{"compound": "Ta6W5Ru", "space_group": "Immm", "method": "r²SCAN", "elastic constant C11 [GPa]": 394, "elastic constant C12 [GPa]": 181, "elastic constant C13 [GPa]": 213, "elastic constant C22 [GPa]": 423, "elastic constant C23 [GPa]": 184, "elastic constant C33 [GPa]": 396}
{"compound": "trigonal Ba₃MgTa₂O₉", "space_group": "P3̄m1, No. 164", "system": "substitutional titanium impurity at the tantalum site", "method": "r²SCAN with HSE06 band edges", "zero-phonon transition energy for electron capture by the q = 0 defect [eV]": 3.89, "Franck–Condon shift for electron capture at charge 0 [eV]": 1.23, "average phonon energy for electron capture in charge state 0 [meV]": 54, "lower-bound estimate of the Huang–Rhys parameter S for electron trapping in charge state 0": 22.8, "classical NMP barrier (e⁻ capture, initial charge state 0) [eV]": 1.43, "photoluminescence peak energy for radiative recombination of a conduction-band electron with the defect in charge state 0 [eV]": 2.66}
{"compound": "NbRu2Fe", "space_group": "I4/mmm", "method": "GGA-PBEsol", "spin polarisation of the electronic states near the Fermi level [%]": -22.98, "highest spin moment of any atom [μB]": 3.175}
{"compound": "Be2SnPbAs4", "space_group": "I-4", "method": "GGA-PBEsol", "E_form [eV/atom]": -0.1}
{"compound": "Hg3Zn2Se2Te3", "space_group": "Imm2", "method": "HSE12s", "calculated smallest direct gap [eV]": 0.420}
{"compound": "hexagonal Y₃Ni₂RhIn₃", "space_group": "P6̄2m, No. 189", "method": "r²SCAN", "C_abs/V of a small sphere in water (400–700 nm) [μm²/μm³]": 17, "C_abs/V of a small sphere in water (700–1350 nm) [μm²/μm³]": 7.2}
{"compound": "Ti4MnPd3", "space_group": "P4/mmm", "method": "GGA-PBEsol", "average volume per atom [Å³/atom]": 14}
{"compound": "orthorhombic HfP₂S₆", "space_group": "Fdd2, No. 43", "method": "r²SCAN and r²SCAN+rVV10", "remark": "signs depend on the cell's orientation", "electronic term of the EO tensor element r23 [pm/V]": 2.47, "electronic term of the EO tensor element r42 [pm/V]": 2.05, "electronic term of the EO tensor element r33 [pm/V]": -0.83, "electronic term of the EO tensor element r13 [pm/V]": 0.00, "electronic term of the EO tensor element r51 [pm/V]": 0.00}
{"compound": "NaAlP2S6", "space_group": "Fdd2", "method": "r²SCAN", "electron Fröhlich parameter αe": 1.89, "electron-polaron binding energy Eb [meV]": 78, "conduction-band polaron mass [m_0]": 1.5, "mean longitudinal optical phonon energy [meV]": 40}
{"compound": "orthorhombic LaPtGe₂", "space_group": "Cmcm, No. 63", "method": "r²SCAN", "energy below which phonons contribute half of the electrical resistivity at 77 K [meV]": 9.8}
{"compound": "rhombohedral La₂IrNi", "space_group": "R3m, No. 160", "method": "rVV10", "min. optical phonon freq. at Γ (imag. as negative) [cm-1]": 58.25}
{"compound": "tetragonal HgZnSe₂", "space_group": "I4̄2d, No. 122", "system": "vacancy on the selenium sublattice", "method": "HSE06", "(0/2+) transition level above the valence band [eV]": 0.75, "(0/2+) transition level below the conduction band [eV]": 0.25}
{"compound": "Sc3CoCu2", "space_group": "Cmmm", "method": "r²SCAN", "G-modulus [GPa]": 42.8, "elastic modulus [GPa]": 112, "Poisson coefficient": 0.30, "mass density [g cm⁻³]": 5.37, "bulk modulus of elasticity [GPa]": 95.3, "elastic anisotropy index Aᵁ": 0.37}
{"compound": "Sr2HfGeO6", "space_group": "P4/mmm", "system": "(110) surface, ending in half a plane of O over Sr2HfGeO2, from the bulk band edges", "method": "HSE06", "surface IP [eV]": 7.4}
{"compound": "monoclinic InVSe₂", "space_group": "Cm, No. 8", "method": "r²SCAN+rVV10", "width of the fully spin-polarized energy window below the VBM [eV]": 0.26, "CBM offset between the two spin channels [eV]": 0.31}
{"compound": "tetragonal Hf₂ZnIn(110) surface", "space_group": "P4/mmm, No. 123", "system": "thickness t = 8.5 Å", "method": "MS-PBEl", "remark": "doubtful: it includes the strain energy of another functional's geometry", "γ_surf [J m⁻²]": 1.5}